## orthorhombic CeCuFrS3 (No. 63)
r2SCAN+rVV10 results
electrons per atom (filled shells, Ce 5d): 2.2
electrons per atom (filled shells, Ce 4f): 1.0
band centre from the valence band top (filled shells, Ce 4f): -0.97 eV
electrons per atom (filled shells, Cu 3d): 9.7
band centre from the valence band top (filled shells, Cu 3d): -1.80 eV
electrons per atom (filled shells, S 3p): 4.7

## triclinic C10H19NO6 (No. 1)
r2SCAN+rVV10 results
electrons per atom (filled shells, C 2p): 2.7
band centre from the valence band top (filled shells, C 2p): -5.49 eV
electrons per atom (filled shells, H 1s): 0.7
band centre from the valence band top (filled shells, H 1s): -5.54 eV
electrons per atom (filled shells, O 2p): 4.7
band centre from the valence band top (filled shells, O 2p): -3.82 eV